When monoclinic PtPdGeSi [P21/m, monoclinic] is calculated with MACE-MPA-0 (machine-learned potential), the cell volume V (8 atoms) is 126.3 Å³.
When NiV2S4 [Fd-3m] is calculated with r2SCAN meta-GGA, the cell volume V (56 atoms) is 933.5 Å³.
We ran MACE-MPA-0 (machine-learned potential) on trigonal SnO2 [P3221, trigonal] and found that its volume of the unit cell is 174.0 Å³ and its number of formula units Z is 3.
We ran DFT-LDA on cubic Cd2C [Fm-3m, cubic] and found that its volume of the conventional unit cell (12 atoms) is 188.2 Å³.
When hexagonal UAuSn [P63/mmc, hexagonal] is calculated with PET-OMat-S (machine-learned potential), the cell volume V is 133.7 Å³, the number of formula units Z is 2 and the volume per atom is 22.28 Å³.
When tetragonal MnCo2In3 [P4/mmm, tetragonal] is calculated with PET-OMat-S (machine-learned potential), the unit-cell volume (6 atoms) is 96.15 Å³.
We ran GGA-PBEsol on hexagonal Ca3PdIn3Sn2 [P-62m, hexagonal] and found that its unit cell volume (Z = 1) is 221.3 Å³.
We ran PET-OMat-S (machine-learned potential) on monoclinic Au3InSbBi [P21/m, monoclinic] and found that its unit cell volume is 288.4 Å³ and its number of formula units Z is 2.
When SrPb3 [Pm-3m] is calculated with optB88-vdW, the volume of the unit cell is 129.6 Å³ and the number of atoms in the cell is 4.
We ran GGA-PBEsol on monoclinic Na2LaScSeS3 [Pm, monoclinic] and found that its unit cell volume (8 atoms) is 184.0 Å³ and its volume per atom is 23.00 Å³.
When trigonal MgTlSbCl6 [P312, trigonal] is calculated with HSE06 hybrid DFT, the unit cell volume is 283.2 Å³, the number of atoms in the cell is 9 and the volume per atom is 31.46 Å³.
When rhombohedral NaLiBi2O6 [R3, rhombohedral] is calculated with GGA-PBEsol, the cell volume (hexagonal axes) is 406.4 Å³, the number of formula units Z is 3 and the volume per atom is 13.55 Å³.